Simulation summary

Calculations on W₅Ge₃ (#140) (T = 300 K) with r2SCAN meta-GGA yield a phonon frequency below which 50% of the heat is carried of 59 cm⁻¹ and a phonon frequency below which 90% of the heat is carried of 192 cm⁻¹.

Calculations on KNaO (#129) (T = 300 K) with r2SCAN meta-GGA yield a phonon frequency below which 50% of the heat is carried of 104 cm⁻¹ and a phonon frequency below which 90% of the heat is carried of 279 cm⁻¹.

Calculations on CN (#58) (T = 300 K) with r2SCAN meta-GGA yield a phonon frequency below which 50% of the heat is carried of 261 cm⁻¹ and a phonon frequency below which 90% of the heat is carried of 604 cm⁻¹.

Calculations on ZnGaCrO₄ (#74) (T = 600 K) with r²SCAN+U yield a phonon frequency below which 50% of the heat is carried of 70 cm⁻¹ and a phonon frequency below which 90% of the heat is carried of 199 cm⁻¹.

With r²SCAN+U, we obtain for alpha-Co₂P₂O₇ (#14) (T = 600 K) a phonon frequency below which 50% of the heat is carried of 60 cm⁻¹ and a phonon frequency below which 90% of the heat is carried of 235 cm⁻¹.

With r2SCAN meta-GGA, we obtain for 8H-SiC (P63mc) (at 600 K) a phonon frequency below which 50% of the heat is carried of 206 cm⁻¹ and a phonon frequency below which 90% of the heat is carried of 396 cm⁻¹.

With r2SCAN meta-GGA, we obtain for monoclinic SiP₂O₇ (#14) (T = 600 K) a phonon frequency below which 50% of the heat is carried of 111 cm⁻¹ and a phonon frequency below which 90% of the heat is carried of 416 cm⁻¹.

Calculations on NiPtO₄ (#65) (T = 600 K) with r²SCAN+U yield a phonon frequency below which 50% of the heat is carried of 107 cm⁻¹ and a phonon frequency below which 90% of the heat is carried of 219 cm⁻¹.

Calculations on LaMnOSe2 (C2/m) (at 300 K) with r2SCAN meta-GGA yield a phonon frequency below which 50% of the heat is carried of 61 cm⁻¹ and a phonon frequency below which 90% of the heat is carried of 130 cm⁻¹.

With r2SCAN meta-GGA, we obtain for Er2CdS4 (Fd-3m) (at 600 K) a phonon frequency below which 50% of the heat is carried of 27 cm⁻¹ and a phonon frequency below which 90% of the heat is carried of 90 cm⁻¹.

With r2SCAN meta-GGA, we obtain for CaSiTeO₆ (#149) (T = 300 K) a phonon frequency below which 50% of the heat is carried of 101 cm⁻¹ and a phonon frequency below which 90% of the heat is carried of 186 cm⁻¹.

Calculations on Cu2GeTe3 (Imm2) (at 300 K) with r²SCAN+rVV10 yield a phonon frequency below which 50% of the heat is carried of 37 cm⁻¹ and a phonon frequency below which 90% of the heat is carried of 77 cm⁻¹.

Calculations on VO2 (P-1) (at 300 K) with r²SCAN+U yield a phonon frequency below which 50% of the heat is carried of 77 cm⁻¹ and a phonon frequency below which 90% of the heat is carried of 304 cm⁻¹.

Calculations on LiZnPSe₄ (#82) (T = 600 K) with r²SCAN+rVV10 yield a phonon frequency below which 50% of the heat is carried of 32 cm⁻¹ and a phonon frequency below which 90% of the heat is carried of 75 cm⁻¹.

Calculations on monoclinic NbTe2 (C2/m) (at 300 K) with r²SCAN+rVV10 yield a phonon frequency below which 50% of the heat is carried of 42 cm⁻¹ and a phonon frequency below which 90% of the heat is carried of 90 cm⁻¹.

With r²SCAN+rVV10, we obtain for ordered CuIn₀.₅Al₀.₅Te₂ (#121) (T = 600 K) a phonon frequency below which 50% of the heat is carried of 29 cm⁻¹ and a phonon frequency below which 90% of the heat is carried of 69 cm⁻¹.

Calculations on CsNaTiO₃ (#63) (T = 300 K) with r2SCAN meta-GGA yield a phonon frequency below which 50% of the heat is carried of 56 cm⁻¹ and a phonon frequency below which 90% of the heat is carried of 415 cm⁻¹.

With r²SCAN+rVV10, we obtain for Ba5In4Te4S7 (Imm2) (at 300 K) a phonon frequency below which 50% of the heat is carried of 37 cm⁻¹ and a phonon frequency below which 90% of the heat is carried of 89 cm⁻¹.

With r2SCAN meta-GGA, we obtain for Ba4PtO6 (R-3c) (at 600 K) a phonon frequency below which 50% of the heat is carried of 46 cm⁻¹ and a phonon frequency below which 90% of the heat is carried of 168 cm⁻¹.

Calculations on ordered MgTe₀.₂₅Se₀.₅S₀.₂₅ (#115) (T = 600 K) with r²SCAN+rVV10 yield a phonon frequency below which 50% of the heat is carried of 46 cm⁻¹ and a phonon frequency below which 90% of the heat is carried of 112 cm⁻¹.

With r²SCAN+U, we obtain for Ba2LaFeO6 (Fm-3m) (at 600 K) a phonon frequency below which 50% of the heat is carried of 97 cm⁻¹ and a phonon frequency below which 90% of the heat is carried of 382 cm⁻¹.

Calculations on Cu₂ZnF₈ (#14) (T = 300 K) with r2SCAN meta-GGA yield a phonon frequency below which 50% of the heat is carried of 41 cm⁻¹ and a phonon frequency below which 90% of the heat is carried of 137 cm⁻¹.

Calculations on Ba3Y2F12 (P4/mbm) (at 300 K) with r2SCAN meta-GGA yield a phonon frequency below which 50% of the heat is carried of 48 cm⁻¹ and a phonon frequency below which 90% of the heat is carried of 358 cm⁻¹.

With r2SCAN meta-GGA, we obtain for SrAg₆O₄ (#52) (T = 300 K) a phonon frequency below which 50% of the heat is carried of 26 cm⁻¹ and a phonon frequency below which 90% of the heat is carried of 130 cm⁻¹.